| compound | functional | remark | result |
|---|---|---|---|
| Nb(100) [Im-3m] on a Si2CN4(100) [Aea2] substrate | r2SCAN+rVV10 | this method failed a lab check: work of separation | ideal work of separation 2.49 J m⁻² |
| P6/mmm Li3N(10-10) on P63/mmc MoTe2(0001) | r2SCAN+rVV10 | - | ideal work of separation 0.429 J m⁻²; shortest interfacial contact distance 2.86 Å; interface dipole barrier -1.55 eV |